Simulation summary

Formula  Space group  Functional  Result
La₂GaSn₂  No. 12  r²SCAN  energy above the convex hull 28 meV per atom; cohesive energy 4.27 eV per atom; electronic DOS g(E_F) 0.17 per eV per atom; unrenormalized Sommerfeld coefficient γ_0 2.00 mJ/(mol K²); density ρ 6.61 g/cm3; E_form (SOC) -0.829 eV per atom
PdCu₈  No. 139  r²SCAN  energy above the convex hull 0.0 meV per atom; cohesive energy 3.96 eV per atom; electronic DOS g(E_F) 0.27 per eV per atom; unrenormalized Sommerfeld coefficient γ_0 5.76 mJ/(mol K²); density ρ 9.57 g/cm3
SrRhGeN  No. 129  r²SCAN  energy above the convex hull 0.0 meV per atom; cohesive energy 4.82 eV per atom; electronic DOS g(E_F) 0.12 per eV per atom; unrenormalized Sommerfeld coefficient γ_0 1.16 mJ/(mol K²); density ρ 6.48 g/cm3
Mn2GaGe  I4mm  r²SCAN  energy above the convex hull 88 meV per atom; cohesive energy 3.40 eV per atom; electronic DOS g(E_F) 0.32 per eV per atom; unrenormalized Sommerfeld coefficient γ_0 3.00 mJ/(mol K²); density ρ 6.67 g/cm3
Ti₄Mn₂Zn₃C₃  No. 15  r²SCAN  energy above the convex hull 148 meV per atom; cohesive energy 4.83 eV per atom; electronic DOS g(E_F) 0.36 per eV per atom; unrenormalized Sommerfeld coefficient γ_0 10.3 mJ/(mol K²); density ρ 5.74 g/cm3
YFeRuP₂  No. 119  r²SCAN  energy above the convex hull 67 meV per atom; cohesive energy 5.34 eV per atom; electronic DOS g(E_F) 0.42 per eV per atom; unrenormalized Sommerfeld coefficient γ_0 5.00 mJ/(mol K²); density ρ 6.95 g/cm3
Sr3MgAl  Cmcm  r²SCAN  energy above the convex hull 60 meV per atom; cohesive energy 2.22 eV per atom; electronic DOS g(E_F) 0.69 per eV per atom; unrenormalized Sommerfeld coefficient γ_0 8.10 mJ/(mol K²); density ρ 2.77 g/cm3
NbFe₃Ga₂  No. 12  r²SCAN  energy above the convex hull 133 meV per atom; cohesive energy 4.44 eV per atom; electronic DOS g(E_F) 0.53 per eV per atom; unrenormalized Sommerfeld coefficient γ_0 7.44 mJ/(mol K²); density ρ 8.27 g/cm3
Mg₆In₁₂Ga  No. 148  r²SCAN  energy above the convex hull 70 meV per atom; cohesive energy 2.24 eV per atom; electronic DOS g(E_F) 0.42 per eV per atom; unrenormalized Sommerfeld coefficient γ_0 18.8 mJ/(mol K²); density ρ 5.76 g/cm3
Ni₂FeGe  No. 11  r²SCAN  energy above the convex hull 67 meV per atom; cohesive energy 4.60 eV per atom; electronic DOS g(E_F) 0.61 per eV per atom; unrenormalized Sommerfeld coefficient γ_0 5.80 mJ/(mol K²); density ρ 8.86 g/cm3
Ta₃S₄  No. 12  r²SCAN  energy above the convex hull 85 meV per atom; cohesive energy 6.18 eV per atom; electronic DOS g(E_F) 0.41 per eV per atom; unrenormalized Sommerfeld coefficient γ_0 6.72 mJ/(mol K²); density ρ 9.13 g/cm3; E_form (SOC) -1.078 eV per atom
SrHg₂Sn₂  No. 12  r²SCAN  energy above the convex hull 0.0 meV per atom; cohesive energy 2.25 eV per atom; electronic DOS g(E_F) 0.20 per eV per atom; unrenormalized Sommerfeld coefficient γ_0 2.35 mJ/(mol K²); density ρ 8.51 g/cm3; E_form (SOC) -0.428 eV per atom
vanadium diantimonide (VSb2)  No. 70  r²SCAN  energy above the convex hull 148 meV per atom; cohesive energy 3.30 eV per atom; electronic DOS g(E_F) 0.36 per eV per atom; unrenormalized Sommerfeld coefficient γ_0 2.52 mJ/(mol K²); density ρ 7.82 g/cm3; E_form (SOC) -0.041 eV per atom
Gd₃NiGa₅  No. 189  r²SCAN  energy above the convex hull 27 meV per atom; cohesive energy 4.11 eV per atom; electronic DOS g(E_F) 0.25 per eV per atom; unrenormalized Sommerfeld coefficient γ_0 5.31 mJ/(mol K²); density ρ 8.29 g/cm3
La₁₂Co₅Sb  No. 71  r²SCAN  energy above the convex hull 59 meV per atom; cohesive energy 4.24 eV per atom; electronic DOS g(E_F) 0.80 per eV per atom; unrenormalized Sommerfeld coefficient γ_0 33.8 mJ/(mol K²); density ρ 6.82 g/cm3; E_form (SOC) -0.165 eV per atom
Ba₆PtSb₂N  No. 14  r²SCAN+rVV10  energy above the convex hull 91 meV per atom; cohesive energy 3.98 eV per atom; electronic DOS g(E_F) 0.29 per eV per atom; unrenormalized Sommerfeld coefficient γ_0 6.8 mJ/(mol K²); density ρ 5.76 g/cm3; E_form (SOC) -0.979 eV per atom